Computed values

1. Sr4Au2N (space group No. 139): r2SCAN ε_1 at 633 nm -0.12, imaginary relative permittivity (2nk) at 633 nm 5.8
2. Sc4Ni2RuIn (space group No. 166): r2SCAN ε_1 at 633 nm 5.2, imaginary relative permittivity (2nk) at 633 nm 11
3. CeAl2Ge2 (space group No. 164): r2SCAN ε_1 at 633 nm 10, imaginary relative permittivity (2nk) at 633 nm 15
4. PaPt5 (space group No. 216): r2SCAN ε_1 at 633 nm -4.5, imaginary relative permittivity (2nk) at 633 nm 40
5. YZr5 (space group No. 8): r2SCAN ε_1 at 633 nm -3.3, imaginary relative permittivity (2nk) at 633 nm 29
6. La3Zn4Ge4 (space group No. 12): r2SCAN ε_1 at 633 nm 7.0, imaginary relative permittivity (2nk) at 633 nm 20
7. YPdCu4 (space group No. 187): r2SCAN ε_1 at 633 nm -7.2, imaginary relative permittivity (2nk) at 633 nm 11
8. ScMgSi (space group No. 139): r2SCAN ε_1 at 633 nm 6.5, imaginary relative permittivity (2nk) at 633 nm 19
9. Cu2AgGa2 (space group No. 65): r2SCAN ε_1 at 633 nm -13, imaginary relative permittivity (2nk) at 633 nm 18
10. SrMgInGe2 (space group I-4m2): r2SCAN ε_1 at 633 nm 6.0, imaginary relative permittivity (2nk) at 633 nm 17
11. Ni5Zn2Al (space group No. 139): r2SCAN ε_1 at 633 nm -10, imaginary relative permittivity (2nk) at 633 nm 16
12. Nb14RuPt (space group No. 65): r2SCAN ε_1 at 633 nm -12, imaginary relative permittivity (2nk) at 633 nm 28
13. Ba2IrN (space group I-42d): r2SCAN+rVV10 ε_1 at 633 nm -0.52, imaginary relative permittivity (2nk) at 633 nm 8.4
14. Y2RhCu (space group No. 11): r2SCAN ε_1 at 633 nm -0.07, imaginary relative permittivity (2nk) at 633 nm 18
15. Au4Si (space group No. 20): r2SCAN ε_1 at 633 nm -8.2, imaginary relative permittivity (2nk) at 633 nm 33
16. LaY2Ag2Al7 (space group No. 166): r2SCAN ε_1 at 633 nm -0.05, imaginary relative permittivity (2nk) at 633 nm 27
17. Ti2Ni2Zn3 (space group No. 166): r2SCAN ε_1 at 633 nm -4.7, imaginary relative permittivity (2nk) at 633 nm 24
18. Ag3Au12Sb (space group No. 123): r2SCAN ε_1 at 633 nm -14, imaginary relative permittivity (2nk) at 633 nm 7.4
19. Pd6AuGa2 (space group No. 69): r2SCAN ε_1 at 633 nm -8.0, imaginary relative permittivity (2nk) at 633 nm 15
20. Y3RuAg (space group C2/m): r2SCAN ε_1 at 633 nm 0.59, imaginary relative permittivity (2nk) at 633 nm 17
21. YCu6Ge2 (space group P4/mmm): r2SCAN ε_1 at 633 nm -7.4, imaginary relative permittivity (2nk) at 633 nm 15
22. CoRh3 (space group No. 187): r2SCAN ε_1 at 633 nm -25, imaginary relative permittivity (2nk) at 633 nm 40
23. La5GaTe4 (space group I4/m): r2SCAN+rVV10 ε_1 at 633 nm 2.2, imaginary relative permittivity (2nk) at 633 nm 7.4
24. Ti3NiRh2Ga3 (space group P-62m): r2SCAN ε_1 at 633 nm 9.7, imaginary relative permittivity (2nk) at 633 nm 28